When TiTaNb₄ (space group #12) is calculated with DFT-r2SCAN, the hyperbolic bandwidth is 0.00 eV and the average interband contribution to Im(ε) in the 800–2500 nm range is 38. When KAg₂NpBr₈ (space group #2) is calculated with r2SCAN+rVV10, the absolute local spin moment on Np including SOC is 2.81 μ_B. We ran DFT-r2SCAN on LuPtIn (space group P-62m) and found that its superconducting gap parameter Δ is 0.12 meV, its λL is 58 nm, its coherence length ξ is 500 nm, its phonon-enhanced Sommerfeld coefficient is 7.2 mJ/(K² mol of formula units), its D(EF) including both spins is 0.67 per eV per atom and its ωp is 4.2 eV. We ran r2SCAN+rVV10 on BaCu₂SnSe₃S (space group #1) and found that its energy separation between the two highest valence bands is 0.11 eV. We ran r2SCAN+U+rVV10 on Cs₂MgMnCl₆ (space group #225) and found that its dNN(Mg–Cl) is 2.52 Å, its dNN(Mn–Cl) is 2.55 Å and its dNN(Cs–Cl) is 3.58 Å. When CaAuSb (space group #186) is calculated with DFT-PBEsol, the formation energy is -0.84 eV/atom. We ran DFT-r2SCAN on Ca4PdPt2Ag (space group R-3m) and found that its partial DOS of Ca 3d states at EF per eV and Ca atom is 0.17, its partial DOS of Pd 4d states at EF per eV and Pd atom is 0.052, its partial DOS of Pt 5d states at EF per eV and Pt atom is 0.13 and its partial DOS of Ag 4d states at EF per eV and Ag atom is 0.014. We ran r2SCAN with HSE06 band edges on Cl on S's site in NdPS (space group Pnma) (site 4c at 0.48 0.25 0.69, in the growth that favours it most) and found that its formation energy for EF in the middle of the band gap is -0.34 eV. We ran DFT-PBEsol on LiCu₂VSe₃S (space group #8) and found that its formation energy is -0.66 eV/atom. When MnSbTe2I (space group C2/m) is calculated with r2SCAN+rVV10, the highest spin moment in any atom-centred sphere is 4.50 μ_B. We ran r2SCAN+rVV10 on C11H15N3OS (space group P-1) and found that its formation energy is -0.14 eV/atom. We ran r2SCAN+D3(BJ) on a sheet of Ni₃GaTe₂ and found that its work function is 4.35 eV. When marcasite-type NiSb₂ is calculated with DFT-r2SCAN, the shear modulus is 49 GPa and the tensile modulus is 126 GPa. When Ba₈Ag₂Au (space group #12) is calculated with DFT-r2SCAN, the formation energy is -0.23 eV/atom. When Bi₂Ti₄O₁₁ (space group #12) is calculated with DFT-r2SCAN, the me*[010] is 0.73 m0, the me* (10° from [001]) is 2.2 m0 and the effective mass of conduction electrons along a direction inclined 10° to the reciprocal lattice vector a* is 7.8 m0. We ran DFT-r2SCAN on SrIr₂GeSi (space group #107) and found that its DOS at the Fermi level is 0.24 per eV per atom.